Simulation summary

Calculations on zirconium niobium carbide (ZrNb3C4) (space group Pm-3m) with PET-OMAD-S (machine-learned potential) yield a volume of the conventional unit cell (Z = 1) of 91.16 Å³.
With rev-vdW-DF2, we obtain for WHfS2Se2 (space group P3m1) a volume of the conventional unit cell (6 atoms) of 127.8 Å³ and a volume per atom of 21.30 Å³.
Calculations on BaAuSi (space group P63/mmc) with r2SCAN yield a volume of the conventional unit cell (6 atoms) of 163.0 Å³ and a volume per atom of 27.17 Å³.
Calculations on τ-phase Tm2Ni21B6 with PBE yield a volume of the conventional unit cell of 1201 Å³ and a number of atoms in the cell of 116.
With r2SCAN, we obtain for lanthanum platinum arsenide (La2Pt8As) (space group Amm2) a volume of the conventional unit cell of 418.9 Å³ and a number of atoms in the cell of 22.
Calculations on the Lu-Pd-Ag compound LuPd2Ag2 (space group C2/m) with r2SCAN yield a volume of the conventional unit cell of 175.7 Å³ and a number of formula units Z of 2.
Calculations on the Au-Al compound Au3Al2 (space group R-3m) with r2SCAN+D4 yield a volume of the conventional unit cell (hexagonal axes) of 251.3 Å³, a number of atoms in the cell of 15 and a volume per atom of 16.75 Å³.
With MACE-MPA-0 (machine-learned potential), we obtain for the Co-Cu compound CoCu (space group P-3m1) a volume of the conventional unit cell of 45.65 Å³, a number of atoms in the cell of 4 and a volume per atom of 11.41 Å³.
Calculations on AlB2-type YB2 (space group P6/mmm) with PET-OMat-S (machine-learned potential) yield a volume of the conventional unit cell (3 atoms) of 36.27 Å³.
Calculations on TiSn2O6 (space group P312) with MACE-MPA-0 (machine-learned potential) yield a volume of the conventional unit cell of 105.6 Å³ and a number of atoms in the cell of 9.
With HSEsol, we obtain for Ta5Nb3N6 (space group C2/m) a volume of the conventional unit cell (28 atoms) of 320.8 Å³ and a volume per atom of 11.46 Å³.
With r2SCAN, we obtain for HgIn4P4S (space group R3m) a volume of the conventional unit cell (hexagonal axes) of 774.4 Å³, a number of formula units Z of 3 and a volume per atom of 25.81 Å³.
With PBEsol, we obtain for TiNbSiGe (space group Pmm2) a volume of the conventional unit cell of 123.8 Å³ and a number of atoms in the cell of 8.
With r2SCAN, we obtain for beryllium zinc arsenide (BeZn8As6) (space group P-1) a volume of the conventional unit cell (Z = 2) of 588.6 Å³.
Calculations on Na3WO4Cl (space group P4/nmm) with PBEsol yield a volume of the conventional unit cell of 298.8 Å³ and a number of formula units Z of 2.
Calculations on C16H12N8O2 (space group P-1) with r2SCAN+D3(BJ) yield a volume of the conventional unit cell (Z = 1) of 362.1 Å³.